DFT results

| formula | symmetry | case | method | charge-state transition level (0/1-) referenced to the VBM [eV] | charge-state transition level (0/1-) under the CBM [eV] |
|---|---|---|---|---|---|
| Ag2CdSnSe2S2 | Fmm2 | N at the Se position (N_Se) | DD-RSH-CAM | 0.67 | 0.54 |